orthorhombic Zr2IrAu (Amm2)
functional: DFT-r2SCAN
Zr 4d PDOS per atom integrated over occupied states: 3.0
band center ε_4d − E_F of occupied Zr states: -2.60 eV
Ir 5d PDOS per atom integrated over occupied states: 8.0
band center ε_5d − E_F of occupied Ir states: -2.97 eV
Au 5d PDOS per atom integrated over occupied states: 9.4
band center ε_5d − E_F of occupied Au states: -5.87 eV

orthorhombic TaRuSe4 (Pmn21)
functional: r2SCAN+rVV10
Ru 4d PDOS per atom integrated over occupied states: 6.9
band center ε_4d − E_F of occupied Ru states: -2.94 eV
Ta 5d PDOS per atom integrated over occupied states: 3.8
Se 4p PDOS per atom integrated over occupied states: 4.3
band center ε_4p − E_F of occupied Se states: -3.32 eV

orthorhombic Na3BaSr2Sb2As (Amm2)
functional: r2SCAN+rVV10
As 4s PDOS per atom integrated over occupied states: 1.8
centre of gravity of the occupied As 4s states with respect to the top of the valence band: -9.25 eV
As 4p PDOS per atom integrated over occupied states: 4.8
centre of gravity of the occupied As 4p states with respect to the top of the valence band: -1.14 eV

orthorhombic Sc3Ni3Ga (Cmcm)
functional: DFT-r2SCAN
Sc 3d PDOS per atom integrated over occupied states: 1.9
band center ε_3d − E_F of occupied Sc states: -2.06 eV
Ni 3d PDOS per atom integrated over occupied states: 8.9
band center ε_3d − E_F of occupied Ni states: -2.31 eV
Ga 4s PDOS per atom integrated over occupied states: 1.3
band center ε_4s − E_F of occupied Ga states: -7.25 eV

tetragonal SrRh2F11 (I4/mcm)
functional: DFT-r2SCAN
Rh 4d PDOS per atom integrated over occupied states: 6.5
centre of gravity of the occupied Rh 4d states with respect to the top of the valence band: -4.10 eV
F 2p PDOS per atom integrated over occupied states: 5.5
centre of gravity of the occupied F 2p states with respect to the top of the valence band: -3.66 eV

TiCrGe (P-62m)
functional: DFT-r2SCAN
Ti 3d PDOS per atom integrated over occupied states: 2.9
band center ε_3d − E_F of occupied Ti states: -1.65 eV
Cr 3d PDOS per atom integrated over occupied states: 5.1
band center ε_3d − E_F of occupied Cr states: -1.93 eV
Ge 4s PDOS per atom integrated over occupied states: 1.3
band center ε_4s − E_F of occupied Ge states: -9.42 eV

orthorhombic Sc(TeO3)F (Pnna)
functional: DFT-r2SCAN
Sc 3d PDOS per atom integrated over occupied states: 1.1
centre of gravity of the occupied Sc 3d states with respect to the top of the valence band: -3.67 eV
Te 5s PDOS per atom integrated over occupied states: 1.4
centre of gravity of the occupied Te 5s states with respect to the top of the valence band: -7.87 eV
Te 5p PDOS per atom integrated over occupied states: 1.9
centre of gravity of the occupied Te 5p states with respect to the top of the valence band: -4.22 eV

TcBe22 (Fd-3m)
functional: DFT-r2SCAN
Tc 4d PDOS per atom integrated over occupied states: 6.2
band center ε_4d − E_F of occupied Tc states: -2.82 eV

monoclinic DyMo2SbO9 (C2/c)
functional: DFT-r2SCAN
Sb 5p PDOS per atom integrated over occupied states: 1.5
centre of gravity of the occupied Sb 5p states with respect to the top of the valence band: -3.11 eV
O 2p PDOS per atom integrated over occupied states: 4.8
centre of gravity of the occupied O 2p states with respect to the top of the valence band: -2.61 eV

orthorhombic Ba2RhSb (Amm2)
functional: r2SCAN+rVV10
Ba 5p PDOS per atom integrated over occupied states: 6.0
band center ε_5p − E_F of occupied Ba states: -14.12 eV
Rh 4d PDOS per atom integrated over occupied states: 8.9
band center ε_4d − E_F of occupied Rh states: -1.66 eV
Sb 5s PDOS per atom integrated over occupied states: 1.7
band center ε_5s − E_F of occupied Sb states: -9.28 eV

orthorhombic Mn2ZnN (Cmcm)
functional: DFT-r2SCAN
Mn 3d PDOS per atom integrated over occupied states: 5.5
band center ε_3d − E_F of occupied Mn states: -3.22 eV
Zn 3d PDOS per atom integrated over occupied states: 10
band center ε_3d − E_F of occupied Zn states: -7.50 eV
N 2p PDOS per atom integrated over occupied states: 4.4
band center ε_2p − E_F of occupied N states: -5.72 eV

orthorhombic SrPd (Cmcm)
functional: DFT-r2SCAN
Pd 4d PDOS per atom integrated over occupied states: 9.7
band center ε_4d − E_F of occupied Pd states: -2.35 eV

triclinic C12H15ClN4O7 (P-1)
functional: r2SCAN+rVV10
C 2p PDOS per atom integrated over occupied states: 2.4
centre of gravity of the occupied C 2p states with respect to the top of the valence band: -5.69 eV
H 1s PDOS per atom integrated over occupied states: 0.5
centre of gravity of the occupied H 1s states with respect to the top of the valence band: -6.63 eV
O 2p PDOS per atom integrated over occupied states: 4.8
centre of gravity of the occupied O 2p states with respect to the top of the valence band: -3.57 eV

rhombohedral HfHTeBr (R3m)
functional: r2SCAN+rVV10
Hf 5d PDOS per atom integrated over occupied states: 3.0
centre of gravity of the occupied Hf 5d states with respect to the top of the valence band: -3.45 eV
H 1s PDOS per atom integrated over occupied states: 1.1
centre of gravity of the occupied H 1s states with respect to the top of the valence band: -5.27 eV
Te 5s PDOS per atom integrated over occupied states: 1.8
centre of gravity of the occupied Te 5s states with respect to the top of the valence band: -10.52 eV

monoclinic Ba2In2Ga (C2/m)
functional: DFT-r2SCAN
Ba 5p PDOS per atom integrated over occupied states: 6.0
band center ε_5p − E_F of occupied Ba states: -14.00 eV
In 5s PDOS per atom integrated over occupied states: 1.3
band center ε_5s − E_F of occupied In states: -5.23 eV
In 5p PDOS per atom integrated over occupied states: 2.6
band center ε_5p − E_F of occupied In states: -1.54 eV

CoTa2O6 (P321)
functional: r2SCAN+U
Co 3d PDOS per atom integrated over occupied states: 7.2
centre of gravity of the occupied Co 3d states with respect to the top of the valence band: -2.41 eV
Ta 5d PDOS per atom integrated over occupied states: 2.3
centre of gravity of the occupied Ta 5d states with respect to the top of the valence band: -4.51 eV
O 2p PDOS per atom integrated over occupied states: 5.0
centre of gravity of the occupied O 2p states with respect to the top of the valence band: -3.25 eV

tetragonal Zr2MnIr4Si3 (P-4m2)
functional: DFT-r2SCAN
Si 3p PDOS per atom integrated over occupied states: 2.9
band center ε_3p − E_F of occupied Si states: -4.48 eV

KBeInI4 (P21/m)
functional: r2SCAN+rVV10
K 3p PDOS per atom integrated over occupied states: 6.0
centre of gravity of the occupied K 3p states with respect to the top of the valence band: -13.16 eV
In 5s PDOS per atom integrated over occupied states: 2.0
centre of gravity of the occupied In 5s states with respect to the top of the valence band: -2.46 eV
In 5p PDOS per atom integrated over occupied states: 0.9
I 5p PDOS per atom integrated over occupied states: 5.3

hexagonal Ti3Te4 (P63/m)
functional: r2SCAN+rVV10
Ti 3d PDOS per atom integrated over occupied states: 3.0
band center ε_3d − E_F of occupied Ti states: -1.99 eV
Te 5s PDOS per atom integrated over occupied states: 1.8
band center ε_5s − E_F of occupied Te states: -11.78 eV
Te 5p PDOS per atom integrated over occupied states: 4.4
band center ε_5p − E_F of occupied Te states: -3.46 eV

trigonal CsKNpF6 (P-31c)
functional: r2SCAN+U
Np 5f PDOS per atom integrated over occupied states: 3.6
centre of gravity of the occupied Np 5f states with respect to the top of the valence band: -0.81 eV
F 2p PDOS per atom integrated over occupied states: 5.6
centre of gravity of the occupied F 2p states with respect to the top of the valence band: -3.55 eV

YBiWO6 (P-31c)
functional: DFT-r2SCAN
Y 4d PDOS per atom integrated over occupied states: 1.1
centre of gravity of the occupied Y 4d states with respect to the top of the valence band: -3.74 eV
Bi 6s PDOS per atom integrated over occupied states: 1.8
centre of gravity of the occupied Bi 6s states with respect to the top of the valence band: -8.71 eV
Bi 6p PDOS per atom integrated over occupied states: 1.2
centre of gravity of the occupied Bi 6p states with respect to the top of the valence band: -4.61 eV

tetragonal C8H8Cl2CoN4 (I4122)
functional: r2SCAN+rVV10
Co 3d PDOS per atom integrated over occupied states: 7.3
centre of gravity of the occupied Co 3d states with respect to the top of the valence band: -1.92 eV
C 2p PDOS per atom integrated over occupied states: 2.4
centre of gravity of the occupied C 2p states with respect to the top of the valence band: -5.97 eV
N 2p PDOS per atom integrated over occupied states: 3.2
centre of gravity of the occupied N 2p states with respect to the top of the valence band: -5.14 eV

orthorhombic Y5Co2Te2 (Cmcm)
functional: r2SCAN+rVV10
Te 5p PDOS per atom integrated over occupied states: 4.5
band center ε_5p − E_F of occupied Te states: -4.18 eV

ZnIn4Ga5 (C2)
functional: DFT-r2SCAN
Zn 3d PDOS per atom integrated over occupied states: 9.9
band center ε_3d − E_F of occupied Zn states: -7.76 eV
In 5s PDOS per atom integrated over occupied states: 1.2
band center ε_5s − E_F of occupied In states: -4.79 eV
In 5p PDOS per atom integrated over occupied states: 1.7
band center ε_5p − E_F of occupied In states: -3.84 eV

tetragonal Sc2AuZn2 (I4mm)
functional: DFT-r2SCAN
Sc 3d PDOS per atom integrated over occupied states: 2.1
band center ε_3d − E_F of occupied Sc states: -1.85 eV
Au 5d PDOS per atom integrated over occupied states: 9.6
band center ε_5d − E_F of occupied Au states: -5.24 eV
Zn 3d PDOS per atom integrated over occupied states: 9.9
band center ε_3d − E_F of occupied Zn states: -7.44 eV

tetragonal Au4Zn (I4/m)
functional: DFT-r2SCAN
Au 5d PDOS per atom integrated over occupied states: 9.8
band center ε_5d − E_F of occupied Au states: -4.57 eV
Zn 3d PDOS per atom integrated over occupied states: 10
band center ε_3d − E_F of occupied Zn states: -7.77 eV

orthorhombic CsCuAlF6 (Imma)
functional: r2SCAN+U
Cs 5p PDOS per atom integrated over occupied states: 6.0
centre of gravity of the occupied Cs 5p states with respect to the top of the valence band: -5.56 eV
Cu 3d PDOS per atom integrated over occupied states: 9.1
centre of gravity of the occupied Cu 3d states with respect to the top of the valence band: -2.75 eV
Al 3p PDOS per atom integrated over occupied states: 0.5
centre of gravity of the occupied Al 3p states with respect to the top of the valence band: -4.64 eV

monoclinic CaLaMnFeO6 (Pc)
functional: r2SCAN+U
La 5d PDOS per atom integrated over occupied states: 1.2
centre of gravity of the occupied La 5d states with respect to the top of the valence band: -3.11 eV
La 4f PDOS per atom integrated over occupied states: 0.2
centre of gravity of the occupied La 4f states with respect to the top of the valence band: -2.11 eV
Mn 3d PDOS per atom integrated over occupied states: 4.8
centre of gravity of the occupied Mn 3d states with respect to the top of the valence band: -4.04 eV

C18H10Cl2N2O4 (P21/c)
functional: r2SCAN+rVV10
N 2p PDOS per atom integrated over occupied states: 3.5
centre of gravity of the occupied N 2p states with respect to the top of the valence band: -4.45 eV
Cl 3p PDOS per atom integrated over occupied states: 5.0
centre of gravity of the occupied Cl 3p states with respect to the top of the valence band: -3.38 eV

orthorhombic ZrVFe (Amm2)
functional: DFT-r2SCAN
Zr 4d PDOS per atom integrated over occupied states: 3.2
band center ε_4d − E_F of occupied Zr states: -1.77 eV
V 3d PDOS per atom integrated over occupied states: 3.9
band center ε_3d − E_F of occupied V states: -1.51 eV
Fe 3d PDOS per atom integrated over occupied states: 6.7
band center ε_3d − E_F of occupied Fe states: -2.47 eV

monoclinic Ba2RhRuO6 (C2/m)
functional: DFT-r2SCAN
O 2p PDOS per atom integrated over occupied states: 5.0
centre of gravity of the occupied O 2p states with respect to the top of the valence band: -3.73 eV

LaAgZnF6 (P42nm)
functional: DFT-r2SCAN
Ag 4d PDOS per atom integrated over occupied states: 9.9
centre of gravity of the occupied Ag 4d states with respect to the top of the valence band: -0.80 eV
La 5d PDOS per atom integrated over occupied states: 0.9
centre of gravity of the occupied La 5d states with respect to the top of the valence band: -4.33 eV
La 4f PDOS per atom integrated over occupied states: 0.2
centre of gravity of the occupied La 4f states with respect to the top of the valence band: -3.51 eV